Calculations on NaAgLiSb (P6_3mc, #186) with PET-OMat-S (machine-learned potential) yield a lowest optical phonon frequency at Γ (imaginary shown as negative) of 34.07 cm^-1.
With PBEsol, we obtain for PtCoNi2Si2 (P4mm, #99) (lattice parameters set to PtPdNi2Si2 values) a lowest optical phonon frequency at Γ (imaginary shown as negative) of 92.30 cm^-1.
With r²SCAN, we obtain for Ba2CaMoO6 (C2/m) a lowest optical phonon frequency at Γ (imaginary shown as negative) of 25.37 cm^-1.
Calculations on Mg2ZrMnN4 (P2/m, #10) with SevenNet-0 (machine-learned potential) yield a lowest optical phonon frequency at Γ (imaginary shown as negative) of 64.24 cm^-1.
Calculations on Sn3GeS2Se6 (P3m1, #156) (biaxially strained by +1.6% in the (0001) plane) with MACE-MPA-0+D3(BJ) (machine-learned potential) yield a lowest optical phonon frequency at Γ (imaginary shown as negative) of 14.92 cm^-1.
Calculations on In3SbSe2 (Immm, #71) (at 0.5 GPa) with PET-OMat-S (machine-learned potential) yield a lowest optical phonon frequency at Γ (imaginary shown as negative) of 20.16 cm^-1.
With PET-MAD-S 1.6 (machine-learned potential), we obtain for Ca2Ag3 (P-3m1, #164) a lowest optical phonon frequency at Γ (imaginary shown as negative) of 64.16 cm^-1.
With r2SCAN+D3(BJ), we obtain for AsCl3 (R-3, #148) (at 2 GPa) a lowest optical phonon frequency at Γ (imaginary shown as negative) of 65.15 cm^-1.
Calculations on gamma′-TaCo3 (+2.4% equibiaxial strain in (111), other strain components zero) with PBEsol yield a lowest optical phonon frequency at Γ (imaginary shown as negative) of 155.4 cm^-1.
With MACE-MPA-0 (machine-learned potential), we obtain for HgZnSTe (R3m) a lowest optical phonon frequency at Γ (imaginary shown as negative) of 22.52 cm^-1.
With r²SCAN, we obtain for Ba4PBiO (I4mm, #107) (sheared by +2.25% between the [100] and [001] axes) a lowest optical phonon frequency at Γ (imaginary shown as negative) of 31.74 cm^-1.
With HSE06, we obtain for MgPt2Ga (P4/mmm, #123) a lowest optical phonon frequency at Γ (imaginary shown as negative) of 84.26 cm^-1.
Calculations on Ag2PbCl4 (C2/m) with WC yield a lowest optical phonon frequency at Γ (imaginary shown as negative) of 21.58 cm^-1.
With PET-MAD-S 1.6 (machine-learned potential), we obtain for Li5Pd (P-62m, #189) (lattice parameters set to Mg5Pd values) a lowest optical phonon frequency at Γ (imaginary shown as negative) of 68.44 cm^-1.
With r²SCAN, we obtain for InGaPAs (Pmm2) a lowest optical phonon frequency at Γ (imaginary shown as negative) of 74.61 cm^-1, a direction-averaged lattice contribution to the thermal conductivity at 300 K of 29.00 W/(m·K) and a mean phonon thermal conductivity κph at 300 K, excluding phonon-isotope scattering of 29.26 W/(m·K).
Calculations on Ge3Sb2SeTe5 (R3m, #160) with rVV10 yield a lowest optical phonon frequency at Γ (imaginary shown as negative) of 24.54 cm^-1.
With PBEsol, we obtain for Ca2AuSn (P4/mmm, #123) a lowest optical phonon frequency at Γ (imaginary shown as negative) of 66.72 cm^-1.
With PBEsol, we obtain for Cu3SbS4 (P-43m, #215) (under uniaxial strain of +1.2% in the [111] direction) a lowest optical phonon frequency at Γ (imaginary shown as negative) of 72.68 cm^-1.
Calculations on NbAu2 (P6/mmm) (at 12 GPa) with LDA yield a lowest optical phonon frequency at Γ (imaginary shown as negative) of 44.28 cm^-1.
With SevenNet-0 (machine-learned potential), we obtain for LaFeGe3 (I4mm, #107) a lowest optical phonon frequency at Γ (imaginary shown as negative) of 79.33 cm^-1.
Calculations on IrGe2 (P6/mmm) with PBEsol yield a lowest optical phonon frequency at Γ (imaginary shown as negative) of -103.8 cm^-1.
With SevenNet-l3i5 (machine-learned potential), we obtain for CdZn3O4 (R3m, #160) (biaxially strained by -1.6% in the (11-20) plane) a lowest optical phonon frequency at Γ (imaginary shown as negative) of 42.63 cm^-1.
Calculations on In3Al2P3As2 (Imm2, #44) (biaxially strained by +1% in the (001) plane) with GFN1-xTB (tight binding) yield a lowest optical phonon frequency at Γ (imaginary shown as negative) of 26.47 cm^-1.
With r²SCAN, we obtain for RbAcTe2 (P6_3/mmc, #194) (lattice parameters set to CsAcTe2 values) a lowest optical phonon frequency at Γ (imaginary shown as negative) of 17.95 cm^-1, a mean electronic dielectric constant ε∞ of 4.857, a long-wavelength index of refraction (isotropic average) of 2.204 and a refractive index difference ne − no of -0.251.
With PBEsol, we obtain for Mg3CdS4 (P-43m, #215) (under uniaxial strain of -2.25% in the [001] direction) a lowest optical phonon frequency at Γ (imaginary shown as negative) of 76.22 cm^-1, a direction-averaged lattice contribution to the thermal conductivity at 300 K of 10.10 W/(m·K), a lattice thermal conductivity perpendicular to the c axis at 300 K of 10.17 W/(m·K), a κph ∥ c at 300 K of 9.976 W/(m·K) and a mean phonon thermal conductivity κph at 300 K, excluding phonon-isotope scattering of 10.39 W/(m·K).
Calculations on MgTiF6 (Fm-3m, #225) with r²SCAN yield a lowest optical phonon frequency at Γ (imaginary shown as negative) of -33.17 cm^-1, a mean electronic dielectric constant ε∞ of 2.138, a long-wavelength index of refraction (isotropic average) of 1.462 and a refractive index difference ne − no of 0.000.
Calculations on AgAlO2 (P6_3/mmc, #194) ([0001] axis strained by +3%, remaining dimensions unchanged) with r²SCAN yield a lowest optical phonon frequency at Γ (imaginary shown as negative) of 58.32 cm^-1, a mean electronic dielectric constant ε∞ of 5.455, a long-wavelength index of refraction (isotropic average) of 2.336 and a refractive index difference ne − no of 0.014.
With PET-OMat-S (machine-learned potential), we obtain for CdSn3S4 (P4/mmm, #123) a lowest optical phonon frequency at Γ (imaginary shown as negative) of -53.58 cm^-1.
With HSE06, we obtain for LiZrCu4 (F-43m) a lowest optical phonon frequency at Γ (imaginary shown as negative) of 102.6 cm^-1.
With HSE06, we obtain for SrCu (R-3m, #166) (under uniaxial strain of -3% in the [0001] direction) a lowest optical phonon frequency at Γ (imaginary shown as negative) of 71.25 cm^-1.
With r²SCAN, we obtain for BaMg2As2O8 (R-3, #148) (at 6 GPa) a lowest optical phonon frequency at Γ (imaginary shown as negative) of 110.0 cm^-1, a mean electronic dielectric constant ε∞ of 3.117, a long-wavelength index of refraction (isotropic average) of 1.766 and a refractive index difference ne − no of -0.020.
With PBEsol, we obtain for ScLu2AlO6 (C2/m, #12) a lowest optical phonon frequency at Γ (imaginary shown as negative) of -68.97 cm^-1, a mean electronic dielectric constant ε∞ of 4.537 and a long-wavelength index of refraction (isotropic average) of 2.130.